First-principles data

| formula | space group | case | method | result |
|---|---|---|---|---|
| Sr2SiO4 | Fddd | - | MACE-MPA-0 (machine-learned potential) | lowest optical phonon at the zone centre (negative if imaginary) 71.43 cm⁻¹ |
| C8H24O4P2S | P42/nmc | - | r2SCAN+rVV10 | energy above hull 119 meV/atom; cohesive energy 3.98 eV/atom; density 1.45 g/cm³ |
| rhombohedral Rh4Pt3Ir | R-3m | under an applied pressure of 3 GPa | DFT-HSE06 | lowest optical phonon at the zone centre (negative if imaginary) 110.5 cm⁻¹ |
| Rb3Ir2H9 | P63/mmc | - | DFT-r2SCAN | bulk over shear modulus 2.10; longitudinal sound speed 2.58 km/s; transverse sound speed 1.39 km/s; mean sound speed 1.55 km/s; Debye temperature 182 K; minimum lattice thermal conductivity 0.46 W/(m K) |